Compound	Symmetry	System	Functional	Remark	Result
rhombohedral HfVO3	No. 148	-	r2SCAN+U	-	maximum local magnetic moment 2.22 μ_B; μ_0M_s 0.00 T; E(lowest non-FM order) − E(FM) -113 meV per magnetic atom
V6O11	P-1	(001) surface, ending in O over O and 2 V	r²SCAN	-	surface formation energy 1.09 J/m²
monoclinic Ge3Se2S	No. 12	p-type conduction	r2SCAN + SOC	The undoped crystal's own electrons and holes change the coefficient by 10 μV/K or more up to 10¹⁸ per cm³ at 300 K, up to 10¹⁹ at 600 K and up to 10¹⁹ at 900 K, and the second set's often at heavier doping and lower temperature too. Those values hang on the overlap, and on giving electrons and holes the same relaxation time. r2SCAN can close a real gap. HSE06 gives these bands a gap of 0.15 eV	peak thermoelectric power factor per relaxation time at room temperature for a thermopower magnitude of 100 μV/K or more 2.8 ×10¹⁰ W/(m K² s); peak thermoelectric power factor per relaxation time at 600 K for a thermopower magnitude of 100 μV/K or more 13 ×10¹⁰ W/(m K² s)
monoclinic Ba2MgAs2	No. 14	-	r2SCAN+rVV10	-	per-atom electron population of the occupied Ba(5p) states 6.0; VBM-referenced center of mass of the occupied Ba 5p partial DOS -13.04 eV; per-atom electron population of the occupied As(4s) states 1.8; VBM-referenced center of mass of the occupied As 4s partial DOS -9.15 eV; per-atom electron population of the occupied As(4p) states 5.0; VBM-referenced center of mass of the occupied As 4p partial DOS -1.10 eV
monoclinic Ca3Ag3Sn	No. 12	-	r²SCAN	-	intraband plasma frequency 3.25 eV; rms band velocity at the Fermi level 4.78 ×10⁵ m/s; interconnect figure of merit ρλ 24.1 ×10⁻¹⁶ Ω m²; minimum plasma energy ħω_p 2.03 eV; maximum Drude plasma frequency 3.90 eV; ρλ along the most favorable axis 16.1 ×10⁻¹⁶ Ω m²
trigonal Na3Li4Sn2	No. 164	-	r²SCAN	-	density of electronic states at ε_F 0.27 per eV per atom
trigonal SrAgCu2Sb2	No. 164	In-for-Sb substitution, on 1 of 8 sublattice sites	r²SCAN	-	electronic density of states near the Fermi level (within about 0.4 eV) 0.339 states/eV per atom
tetragonal TaPd2Ni	No. 123	-	r2SCAN+SOC	-	net spin moment 0.18 μB/atom
monoclinic Li4HI5	No. 8	-	r2SCAN+rVV10	-	electron mass parallel to the a-axis 1.1 m0; m_e*[010] 1.2 m0; electron effective mass perpendicular to the ab plane 12 m0
triclinic calcium triphosphide	No. 2	-	r2SCAN + SOC	The undoped crystal's own electrons and holes change the coefficient by 10 μV/K or more up to 10¹⁹ per cm³ at 300 K, up to 10²⁰ at 600 K and up to 10²⁰ at 900 K, and the second set's often at heavier doping and lower temperature too. Those values, of which some even have their sign reversed, hang on the gap, and on giving electrons and holes the same relaxation time. r2SCAN usually makes a gap too narrow. HSE06 gives these bands a gap of 0.33 eV	Seebeck coefficient α at room temperature without doping 11 μV/K; Seebeck coefficient α at 600 K without doping 2 μV/K; Seebeck coefficient α at 900 K without doping -6 μV/K
tetragonal AcNbO4	No. 88	-	HSE	-	computed minimum direct band gap 6.07 eV; computed band gap with SOC 6.01 eV; computed SOC-corrected minimum direct gap 6.07 eV
NbNiSi2	P4/nmm	-	r²SCAN	-	V/N 13.7 Å3/atom
Lu2Sn2O7	Fd-3m	Ce on Lu's site	r2SCAN with HSE06 band edges	further charges may be stable	ZPL energy for hole capture by the 0 charge state 2.79 eV; Franck-Condon shift d_FC for capture of a hole by a center of charge 0 0.85 eV; mean phonon energy E_ph for capture of a hole by the 0 charge state 67 meV; lower limit of the Huang-Rhys parameter for hole capture at q = 0 12.8; classical barrier for nonradiative hole capture in charge state 0 1.10 eV; E_em (radiative h⁺ capture, initial charge 0) 1.94 eV
δ-AuSn (11-22) surface	-	-	RPBE	-	WF 4.20 eV
triclinic TlRuBrCl6	No. 1	99Ru Mössbauer spectrum	r2SCAN+rVV10	-	δ(Ru) relative to metallic Ru -0.36 mm/s; Ru quadrupole interaction eQV_zz 1.01 mm/s; main component V_zz of the EFG tensor at Ru 13.0 ×10²¹ V/m²; Ru-site field-gradient asymmetry parameter 0.21
cubic Sc4Si3	No. 220	-	r²SCAN	-	Sc 3d PDOS at E_F (states/eV/Sc atom) 0.20; Si 3p PDOS at E_F (states/eV/Si atom) 0.013